Formula, Space group, System, Method, Remark, Result
MgZn2O3, No. 164, holes in the valence band, HSE06+SOC, -, highest power factor over relaxation time (300 K) 39 ×10¹⁰ W/(m K² s); highest power factor over relaxation time (600 K) 110 ×10¹⁰ W/(m K² s); highest power factor over relaxation time (900 K) 140 ×10¹⁰ W/(m K² s)
BaCuPb2, Cmcm, -, r2SCAN, without LO-TO splitting, top optical phonon 149 cm⁻¹
RaBi2F12, No. 1, -, r2SCAN, -, nearest neighbours (Bi–F) 1.96 Å; nearest neighbours (Ra–F) 2.69 Å
P_Si substitutional defect at the C54 TiSi2(010)/Si(001) interface, -, at a coverage of 1.35 × 10¹⁴ atoms cm⁻², r2SCAN, a nearly equal site gives another shift; the contact is strongly strained; an idealized interface; this method failed its lab check, "energy relative to the main interface site (in place of Si, in the third atomic layer of C54-TiSi2) 0.14 eV; energy relative to the main interface site (in place of Si, in the interior of C54-TiSi2) 0.16 eV"
Cs2PbSn2Se4, No. 12, -, r²SCAN+rVV10, -, mean electron mass 0.46 electron masses
spinel CdAl2S4, -, CB electrons, HSE06+SOC, -, Seebeck coefficient at 600 K (doping 1e+18 per cm³) -576 μV/K; Seebeck coefficient at 600 K (doping 1e+19 per cm³) -380 μV/K; Seebeck coefficient at 600 K (doping 1e+20 per cm³) -196 μV/K; Seebeck coefficient at 600 K (doping 1e+21 per cm³) -67 μV/K
NbMoB3, No. 63, -, r2SCAN, -, states at the Fermi level 0.33 per eV per atom
Sc3Mg4Au4, Immm, -, r2SCAN, -, colour CIELAB (L*) 83; colour CIELAB (a*) -3; colour CIELAB (b*) 10; colour CIELAB (C*) 10